Computed values

compound	space group	case	method	result
Co5MgSc12	Immm, #71	-	DFT (r2SCAN)	ΔE_hull 48 meV/atom; cohesive energy (E_coh) 4.23 eV atom⁻¹; DOS(EF) 0.82 per eV per atom; bare Sommerfeld coefficient 34.7 mJ/(mol K²); mass per unit volume 4.01 g/cm³
GeNi5	C2/m, #12	at the lattice parameters of Pd5Ge	PBEsol+DMFT	electronic specific heat coefficient 62.34 mJ/(mol K²)
Ba3Ga4Mg4	Immm, #71	-	DFT (r2SCAN)	ΔE_hull 59 meV/atom; cohesive energy (E_coh) 2.53 eV atom⁻¹; DOS(EF) 0.58 per eV per atom; bare Sommerfeld coefficient 15.0 mJ/(mol K²); mass per unit volume 4.02 g/cm³
Li7V2O6F3	C2/m	-	harmonic phonons (r2SCAN+U, with PBEsol+U's Born charges)	r2SCAN+U vibrational entropy S_vib at 298 K 284 J/(mol K); phonon heat capacity at 298 K in the harmonic approximation (r2SCAN+U) 342 J/(mol K); r2SCAN+U frequency of the lowest cell-doubling zone-boundary phonon (imaginary modes listed as negative) 43 cm-1; ratio of upper to lower edge of the lowest phonon band gap (r2SCAN+U, 1 if no gap) 1; r2SCAN+U wavenumber of the highest optical mode at Γ excluding the non-analytical term 751 cm-1; lowest phonon frequency ω_min in r2SCAN+U (negative if imaginary, otherwise set to 0) 0 cm-1
Mg8Ag2Al	Imm2	-	DFT (r2SCAN)	ΔE_hull 44 meV/atom; cohesive energy (E_coh) 2.15 eV atom⁻¹; DOS(EF) 0.31 per eV per atom; bare Sommerfeld coefficient 8.0 mJ/(mol K²); mass per unit volume 3.21 g/cm³
CdCu2S2Se2Si	Fmm2, #42	-	DFT (r2SCAN)	constant-volume heat capacity at 50 K 62.4 J/(mol K); constant-volume heat capacity at 100 K 116.8 J/(mol K); constant-volume heat capacity at 200 K 164.8 J/(mol K); constant-volume heat capacity at 298 K 181.6 J/(mol K); constant-volume heat capacity at 600 K 194.4 J/(mol K); constant-volume heat capacity at 1000 K 197.6 J/(mol K)
Mn7Pd	Fm-3m, #225	-2% biaxial strain parallel to (001)	PBEsol+DMFT	electronic specific heat coefficient 73.856 mJ/(mol K²)
AsCuIn2Te2	I-4m2, #119	-	r2SCAN+rVV10	constant-volume heat capacity at 50 K 64.2 J/(mol K); constant-volume heat capacity at 100 K 111.0 J/(mol K); constant-volume heat capacity at 200 K 138.0 J/(mol K); constant-volume heat capacity at 298 K 144.0 J/(mol K); constant-volume heat capacity at 600 K 148.2 J/(mol K); constant-volume heat capacity at 1000 K 149.4 J/(mol K)